Simulation summary

Task: estimate the r²SCAN result for La2Ru2Zn3 (C2/m).
Answer: electron–phonon coupling constant λ 0.71, Σλ_ν/λ for the three lowest phonon branches (ν = 1–3) 41 %, critical temperature for superconductivity 2.6 K, T$_{c}$^aniso 3.2 K, McMillan superconducting critical temperature 2.8 K and Allen–Dynes T$_{c}$ 2.9 K

Task: estimate the r2SCAN+rVV10 result for KCu2VCl8 (P-1).
Answer: VB1–VB2 splitting in the spin channel of the VBM 0.24 eV

Q: What does r²SCAN give for Ag$_{2}$Hg$_{2}$Sc$_{2}$TeS$_{5}$ (P1)?
A: The m$_{h}$* (harmonic average over directions) is 1.196 m0.

Q: What does r²SCAN give for La2Pd6Zn (P-3m1)?
A: The a-axis resistivity at 300 K is 18 μΩ·cm and the electrical resistivity along the c axis at 300 K is 8.4 μΩ·cm.

Task: estimate the HSE result for iron(III) iodide (P6$_{3}$/mcm) (on the lattice of RuI3).
Answer: highest spin moment of any atom 3.776 μB

Q: What does r2SCAN+rVV10 give for Tl$_{2}$PmSmSe$_{4}$ (P2/m)?
A: The m$_{e}$* is 0.79 m0.

Q: What does r²SCAN give for Ca2NiIr4P3 (P-4m2)?
A: The calcium 3d density of states at the Fermi energy per eV per calcium atom is 0.33, the nickel 3d density of states at the Fermi energy per eV per nickel atom is 0.73, the iridium 5d density of states at the Fermi energy per eV per iridium atom is 0.45 and the phosphorus 3p density of states at the Fermi energy per eV per phosphorus atom is 0.42.

Q: What does r²SCAN give for Ni2CuAl3 (P4/mmm)?
A: The bare conduction-electron plasma energy E$_{p}$ is 6.58 eV, the lowest principal unscreened plasma frequency is 5.67 eV, the lowest plasmon frequency is 17.58 eV, the solar absorptance of an opaque sample is 37 %, the visible light transmittance of a 10 nm film is 20 % and the hyperbolic spectral bandwidth Δ(ħω) is 0.00 eV.

Q: What does r²SCAN give for Pd$_{8}$GaSb$_{2}$ (Immm)?
A: The mean ε2 over 800–2500 nm (interband only, no Drude term) is 41.

Q: What does r2SCAN+U give for Ac$_{2}$PuO$_{6}$ (Pnnm)?
A: The nearest-neighbour bond length d(Pu–O) is 1.97 Å and the nearest-neighbour bond length d(Ac–O) is 2.43 Å.

Task: estimate the r²SCAN result for YSc2Mg3 (P4/mmm).
Answer: V$_{zz}$ at the Y nucleus -1.60 ×10²¹ V/m², η of the EFG at Y 0.09, V$_{zz}$ at the Sc nucleus 0.21 ×10²¹ V/m², η of the EFG at Sc 0.92, Sc quadrupolar coupling magnitude 1.14 MHz and highest zero-field quadrupole resonance frequency of the Sc nuclei 0.222 MHz

Task: estimate the r²SCAN result for LaAu2GaAl (P4/nmm).
Answer: shear modulus 38.2 GPa, modulus of elasticity 102 GPa, Poisson's ratio 0.33, crystal density 10 g cm⁻³, hydrostatic bulk modulus 103 GPa and universal anisotropy index A^U 0.56

Task: estimate the r2SCAN+rVV10 result for a film of Ni(001) on ZnWO$_{4}$(010) (remark: this method failed a lab check: a work of adhesion's change between two substrates).
Answer: reversible work per unit area to separate the interface into two free surfaces 1.33 J m⁻², effective work of adhesion min(W$_{sep}$, 2γ_metal) 1.33 J m⁻² and contact angle θ 123 deg

Q: What does r²SCAN give for LiTlP2O7 (P21)?
A: The energy above the ground-state hull is 0.0 meV per atom, the cohesive energy of the solid is 4.84 eV per atom, the crystal density is 4.45 g cm⁻³ and the formation energy E$_{f}$ calculated with spin–orbit coupling (SOC) is -2.077 eV per atom.

Task: estimate the r2SCAN+rVV10 result for AgC3N2H6S (P-1).
Answer: in-plane conduction-band effective mass 0.92 m0, density-of-states mass of conduction electrons 1.5 m0, effective density of states in the conduction band at 300 K 4.4e+19 cm^-3, spacing of the two lowest CBs 0.74 eV, effective mass of holes 4.4 m0 and in-plane hole effective mass 3.6 m0

Task: estimate the r²SCAN result for BaPd$_{2}$Ge (R$\bar{3}$m).
Answer: barium 5d density of states at the Fermi energy per eV per barium atom 0.48, palladium 4d density of states at the Fermi energy per eV per palladium atom 0.32, germanium 4s density of states at the Fermi energy per eV per germanium atom 0.041 and germanium 4p density of states at the Fermi energy per eV per germanium atom 0.79

Q: What does r²SCAN give for TiSn$_{4}$O$_{10}$ (P$\bar{1}$)?
A: The Pugh's ductility index (B/G) is 2.08, the compressional wave velocity is 7.36 km/s, the shear-wave speed c$_{s}$ is 3.98 km/s, the Debye-averaged speed of sound is 4.44 km/s, the characteristic Debye temperature Θ is 582 K and the κ$_{min}$ is 1.6 W/m-K.

Task: estimate the r2SCAN+rVV10 result for Sr3PdBi3 (C2/m).
Answer: V$_{zz}$ at the Pd nucleus 3.71 ×10²¹ V/m², η of the EFG at Pd 0.56, Pd quadrupolar coupling magnitude 59.2 MHz and highest zero-field quadrupole resonance frequency of the Pd nuclei 16.9 MHz

Q: What does r2SCAN with HSE06 band edges give for O at the N position in Zn$_{2}$GeSiN$_{4}$ (P2$_{1}$) (site 2a at 0.06 0.34 0.9)?
A: The (+/0) level relative to the valence band maximum is 4.12 eV and the (+/0) level's depth below the conduction band minimum is 0.04 eV.

Q: What does r²SCAN give for Ca$_{2}$Zr$_{7}$O$_{16}$ (R$\bar{3}$)?
A: The ∂P$_{a}$/∂T at constant strain at 300 K is 4.4 MPa/K, the temperature derivative of thermal pressure in the b direction at 300 K is 4.4 MPa/K and the thermal pressure slope ∂P$_{th}$/∂T along c at 300 K is 4.4 MPa/K.

Q: What does r2SCAN+rVV10 with HSE06 band edges give for bcc Ta(100) on top of rhombohedral InF$_{3}$(11$\bar{2}$0) (remark: this method failed a lab check: a barrier's change between two metals on one substrate)?
A: The Schottky barrier height for electrons is 0.811 eV and the Schottky barrier height for holes is 5.63 eV.

Q: What does HSE give for an interstitial B atom in a-Hf$_{18.18}$N$_{18.18}$O$_{45.45}$Si$_{18.18}$ (mean over sites) (remark: this method missed its lab check in oxides; a learned potential made the glass; only 3 of 6 sites gave a value)?
A: The vertical charge transition level above the VBM, charge +1 to +2 is 0.09 eV and the vertical transition level (+1 → +2), depth below the conduction band minimum is 4.18 eV.

Task: estimate the HSE result for Cs$_{2}$MgSnCl$_{6}$ (Fm$\bar{3}$m).
Answer: heat of formation -1.77 eV per atom

Task: estimate the r²SCAN result for TiSi5C6 (P3m1).
Answer: m$_{e}$* 0.54 m0

Q: What does HSE give for MnAl2I8 (C2/m)?
A: The theoretical minimum direct band gap is 3.68 eV and the theoretical band gap including spin-orbit coupling is 3.43 eV.

Q: What does r2SCAN+rVV10 with HSE06 band edges give for a B vacancy in K$_{3}$BAs$_{2}$ (C2/c)?
A: The (0/−) level relative to the valence band maximum is 1.67 eV and the (0/−) level's depth below the conduction band minimum is 0.43 eV.

Task: estimate the r2SCAN+rVV10 result for BaLaSe$_{2}$ (R$\bar{3}$m).
Answer: plasma frequency 3.85 eV, rms electron group velocity at E$_{F}$ 6.38 ×10⁵ m/s, ρλ 21.7 ×10⁻¹⁶ Ω m², ω$_{p}$,min 3.83 eV, ω$_{p}$,max 3.90 eV and electrical resistivity times electron mean free path (ρ·λ) for transport along the best axis 21.1 ×10⁻¹⁶ Ω m²

Q: What does r²SCAN give for the dysprosium cobalt boride DyCo3B2 (#191)?
A: The bare conduction-electron plasma energy E$_{p}$ is 3.03 eV, the lowest plasmon frequency is 13.83 eV, the LSPR quality factor −ε′/ε″ (λ = 633 nm) is 0.03, the solar absorptance of an opaque sample is 44 %, the visible light transmittance of a 10 nm film is 24 % and the mean ε2 over 800–2500 nm (interband only, no Drude term) is 34.

Task: estimate the r2SCAN+rVV10 result for amorphous Zn44In30Ga26 oxide (remark: a learned potential made the glass).
Answer: volumetric mass density 6.00 g cm⁻³

Q: What does r²SCAN give for Dy$_{2}$Ir$_{3}$Ge$_{5}$ (Ibam)?
A: The density of electronic states at ε$_{F}$ is 0.34 per eV per atom.

Task: estimate the r²SCAN result for Li$_{2}$BeO$_{2}$ (P2$_{1}$/c).
Answer: shear modulus 57 GPa and modulus of elasticity 140 GPa

Q: What does r2SCAN+rVV10 give for a cubic CuCl(100)/orthorhombic SrBi$_{2}$Ta$_{2}$O$_{9}$(100) junction?
A: The shortest interatomic distance across the interface is 1.95 Å and the interfacial dipole energy is 0.47 eV.